{"formula": "C13H11N3O2S", "sg": "No. 2", "xc": "r2SCAN + SOC", "valence spin splitting [meV]": 0.00, "valence spin splitting coefficient α [eV Å]": 0.00, "conduction spin splitting [meV]": 0.00, "conduction spin splitting coefficient α [eV Å]": 0.00}
{"formula": "SrK3Cs3I8", "sg": "No. 166", "xc": "r2SCAN+rVV10", "field gradient Vzz (Cs) [×10²¹ V/m²]": -4.70, "field gradient's asymmetry (Cs)": 0.06, "quadrupole coupling size (Cs) [MHz]": 0.390, "highest NQR line (Cs) [MHz]": 0.084, "field gradient Vzz (K) [×10²¹ V/m²]": 0.45, "field gradient's asymmetry (K)": 0.33}
{"formula": "In6P4AsSb", "sg": "No. 156", "xc": "PBEsol", "volume [Å³ per atom]": 27}
{"formula": "CrInSe3", "sg": "No. 36", "xc": "r2SCAN+rVV10", "elastic constant (C44) [GPa]": 5.5, "elastic constant (C55) [GPa]": 33.6, "elastic constant (C66) [GPa]": 17.2}
{"formula": "ScSbTe3", "sg": "R3m", "xc": "HSE06+D3", "net moment [μB per atom]": 0.0}
{"formula": "SrRuSn2", "sg": "P21/m", "case": "119Sn Mössbauer spectrum", "xc": "r2SCAN", "mean isomer shift against CaSnO3 or SnO2 [mm/s]": 1.89}
{"formula": "In3Pt2Y2", "sg": "No. 12", "xc": "r2SCAN", "field gradient Vzz (Y) [×10²¹ V/m²]": -3.79, "field gradient's asymmetry (Y)": 0.96}
{"formula": "open-framework Si (Si24)", "case": "Sb_Si center, 8f lattice site located at 0, 0.24, 0.05", "xc": "HSE06", "transition level above valence band (+1/0) [eV]": 1.00, "transition level below conduction band (+1/0) [eV]": 0.03, "measured": "Si (Fd-3m): defect level above the valence band = 1.07 eV (for Sb, donor); Si (diamond, Fd-3m): defect level below the conduction band = 0.039 eV (for Sb, donor)"}
{"formula": "Lu2Sr3O6", "sg": "No. 139", "xc": "r2SCAN", "mean electron mass [electron masses]": 0.43}
{"formula": "Zn2SrN2", "sg": "No. 164", "xc": "r2SCAN", "nearest neighbours (Zn–N) [Å]": 2.12, "nearest neighbours (Sr–N) [Å]": 2.67}
{"formula": "CsSn", "sg": "P-43n", "case": "at 300 K", "xc": "r2SCAN", "median free path (heat carriers) [nm]": 20, "median speed (heat carriers) [km/s]": 0.97, "median lifetime (heat carriers) [ps]": 15}
{"formula": "CrCuTe2", "sg": "No. 166", "xc": "PBEsol", "density of states within about 0.2 eV of the Fermi level [states/eV per atom]": 0.171, "mean Fermi velocity [10⁵ m/s]": 3.031, "spin polarisation near the Fermi level [%]": 68.78, "largest spin moment on one atom [μB]": 3.031}
{"formula": "BaMg2Sb2", "sg": "P-3m1", "xc": "SCAN", "energy of formation [eV per atom]": -0.9}
{"formula": "Rh8Ca3Sr", "sg": "No. 160", "xc": "r2SCAN", "remark": "metallic, and in good metals electrons carry most of the heat", "bulk over shear modulus": 2.84, "longitudinal sound speed [km/s]": 4.92, "transverse sound speed [km/s]": 2.41, "mean sound speed [km/s]": 2.70, "Debye temperature [K]": 307, "minimum lattice thermal conductivity [W/(m K)]": 0.79}
{"formula": "Ti (0001) [P6_3/mmc] on top of GaP (111)B [F-43m]", "xc": "r2SCAN+rVV10", "shortest distance across [Å]": 2.44, "interface dipole [eV]": -0.74}
{"formula": "InCu4Sc5", "sg": "No. 123", "xc": "r2SCAN", "absorption of a small sphere in water (400 to 700 nm) [μm²/μm³]": 21, "absorption of a small sphere in water (700 to 1350 nm) [μm²/μm³]": 9.9}
{"formula": "MoWC2", "sg": "No. 25", "xc": "LDA", "energy of formation [eV per atom]": -0.2}
{"formula": "double perovskite ReFeCa2O6", "xc": "r2SCAN+U", "electrons per atom (filled shells, Fe 3d)": 6.1, "band centre from the valence band top (filled shells, Fe 3d) [eV]": -4.29, "electrons per atom (filled shells, Re 5d)": 4.1, "band centre from the valence band top (filled shells, Re 5d) [eV]": -6.21, "electrons per atom (filled shells, O 2p)": 5.1, "band centre from the valence band top (filled shells, O 2p) [eV]": -4.70}
{"formula": "Ga4AsSb3", "sg": "No. 115", "case": "Sb_As⁰ center, 32-atom supercell, referenced to the pure elements", "xc": "r2SCAN+D3(BJ)", "defect formation energy [eV]": 0.3}
{"formula": "Al3Sc (111) bonded to BeAl2O4 (100) (olivine structure)", "xc": "r2SCAN+rVV10", "remark": "this method failed a lab check: a work of adhesion's change between two substrates", "work of separation [J/m²]": 1.66, "work of adhesion (at most twice the metal's surface energy) [J/m²]": 1.66, "contact angle [degrees]": 84}
{"formula": "Np2CrCs2Se6", "sg": "No. 12", "xc": "r2SCAN+rVV10", "cohesive energy [eV/atom]": 4.33, "density [g/cm³]": 5.83}
{"formula": "AmTh2As3", "sg": "No. 71", "xc": "r2SCAN+rVV10", "mean Bader charge (Th) [e]": 1.90, "mean Bader charge (Am) [e]": 1.32, "mean Bader charge (As) [e]": -1.71}
{"formula": "a-B0.69P0.23Sr0.08O1.69", "xc": "r2SCAN+rVV10", "remark": "a learned potential made the glass", "density [g/cm³]": 2.458, "Young's modulus [GPa]": 41.966, "mean coordination of the cations": 3.703, "mean bond length [Å]": 1.602, "formation energy [eV/atom]": -2.549}
{"formula": "Gd2CN2O2", "sg": "P-3m1", "case": "on the lattice of Nd2CN2O2", "xc": "PBEsol+SOC", "largest spin moment on one atom [μB]": 6.741, "largest orbital moment on one atom, in size [μB]": 0.016}
{"formula": "MnC18N5H16O4", "sg": "No. 2", "case": "+3% strain applied along the [001] axis", "xc": "r2SCAN", "largest spin moment on one atom [μB]": 3.645}
{"formula": "film of ZnSnP2 (101) [I-42d] on CuAlSe2 (101) [I-42d], lattice match 2", "xc": "r2SCAN+rVV10 with dielectric-dependent hybrid r2SCAN band edges", "remark": "this method missed its lab check", "valence offset (film less substrate) [eV]": 0.45}
{"formula": "ThMg2", "sg": "Fd-3m", "xc": "r2SCAN", "remark": "metallic, and in good metals electrons carry most of the heat", "electronic thermal conductivity by Wiedemann Franz at 300 K [W/(m K)]": 13, "bulk over shear modulus": 2.48, "longitudinal sound speed [km/s]": 3.64, "transverse sound speed [km/s]": 1.86, "mean sound speed [km/s]": 2.09, "Debye temperature [K]": 209, "minimum lattice thermal conductivity [W/(m K)]": 0.47}
{"formula": "PtPdSrBaH8", "sg": "No. 8", "xc": "MS1", "mean electron mass [electron masses]": 0.36}
{"formula": "Pb4AlAu3Sr2", "sg": "No. 115", "case": "with the lattice vectors of Sr2Au3AlGe4", "xc": "rSCAN", "density of states within about 0.2 eV of the Fermi level [states/eV per atom]": 0.313}
{"formula": "tetragonal SiS2", "sg": "I-42d", "xc": "r2SCAN", "strain at the best match to Si(001) that keeps its symmetry [%]": 2.0, "smallest cell that fits Si(001) within 2% [Å²]": 30, "strain at the best simple match to Si(001) that keeps its symmetry [%]": 2.0, "strain at the best simple match to Si(001) [%]": 2.0}
{"formula": "(001) TiSe3 surface", "sg": "No. 11", "case": "terminated by 2 Se over Ti", "xc": "r2SCAN+rVV10", "cleavage energy [meV/Å²]": 23.1, "tensile surface stress averaged over directions [N/m]": 0.0}
{"formula": "Pb3Mg2", "sg": "No. 166", "case": "+2.4% [0001]/[11-20] shear strain", "xc": "PET-OMAD-S (machine-learned potential)", "lowest optical phonon at the zone centre (negative if imaginary) [cm⁻¹]": 13.48}